Compound; Space group; Case; Theory; Result
Ca2Cu4AlSi3; P-4m2, tetragonal; -; DFT (r2SCAN); "distance to the convex hull 25 meV/atom; atomization energy per atom 4.13 eV atom⁻¹; total DOS at the Fermi energy 0.35 per eV per atom; unrenormalized Sommerfeld coefficient γ0 8.3 mJ/(mol K²); ρ_calc 4.55 g/cm³"
Fe8Si; I4/mmm; -; PBEsol+DMFT; coefficient of the T-linear term in the electronic heat capacity 61.056 mJ/(mol K²)
LiBaPu2Br8; P2/m, monoclinic; -; r2SCAN+rVV10; "distance to the convex hull 76 meV/atom; atomization energy per atom 3.91 eV atom⁻¹; total DOS at the Fermi energy 0.47 per eV per atom; unrenormalized Sommerfeld coefficient γ0 13.3 mJ/(mol K²); ρ_calc 5.08 g/cm³; ΔEf with SOC -1.940 eV atom⁻¹"
(11-20) Co4ZnGa3 surface; R-3m, rhombohedral; 4.0-Å-thick slab; PBEsol+DMFT; coefficient of the T-linear term in the electronic heat capacity 93.52 mJ/(mol K²)